DFT results

We ran r2SCAN with independent particles and HSE06's gap, at 300 nm on InLuF6 (space group Fm-3m) (gap: HSE06, wavelength: 300, thickness: 500) and found that its sub-direct-gap refractive index n(300 nm) is 1.40 and its birefringence at 300 nm (if below the direct band gap) is 0.000.